B5NAs2Sb2 (R3m) by DFT (PBEsol) => cell volume V (hexagonal axes) 416.8 Å³, number of atoms in the cell 30, volume per atom 13.89 Å³
LiNa3O2 (Ibam) by DFT (PBE) => unit cell volume 365.9 Å³, number of atoms in the cell 24
Cs2NaAgCl6 (Fm-3m) by hybrid DFT (HSE06) => unit-cell volume (Z = 4) 1183 Å³, volume per atom 29.58 Å³
Ga3P2As (P-3m1) by DFT (PBEsol) => unit-cell volume 103.2 Å³, number of formula units Z 1, volume per atom 17.20 Å³
TlBiS (C2/m) by r²SCAN+D3(BJ) => conventional cell volume (Z = 4) 333.2 Å³, volume per atom 27.77 Å³
layered LiTiO2 by DFT (PBE) => unit-cell volume (hexagonal axes) 111.2 Å³, number of atoms in the cell 12
Ti6WMoC4 (R3m) by DFT (r2SCAN) => volume of the unit cell (hexagonal axes) 462.6 Å³, number of formula units Z 3
cubic Cu3N by DFT (r2SCAN) => conventional cell volume (Z = 1) 54.35 Å³
TiRh2 (P6_3/mmc) by SevenNet-0 (machine-learned potential) => unit cell volume (6 atoms) 88.17 Å³
Na2PdPtCuAg (P-1) by DFT (PBEsol) => volume of the conventional unit cell (Z = 1) 104.1 Å³, volume per atom 17.35 Å³
LaRu2In2B (P4/mmm) by DFT (r2SCAN) => volume of the unit cell 112.6 Å³, number of atoms in the cell 6
Zr5O2N (C2/c) by DFT (r2SCAN) => volume of the unit cell 481.0 Å³, number of atoms in the cell 32
CdZn2SSe2 (Cm) by DFT (LDA) => volume of the conventional unit cell 269.3 Å³, number of atoms in the cell 12
MnCo3 (Pm-3m) by WC (remark: doubtful) => unit cell volume 40.02 Å³, number of atoms in the cell 4
RuPtNiSi6 (P3m1) by vdW-DF-C09 => unit cell volume 134.3 Å³, number of formula units Z 1
La2TeCl2 (R-3m) by r²SCAN+rVV10 => cell volume V (hexagonal axes, Z = 3) 468.8 Å³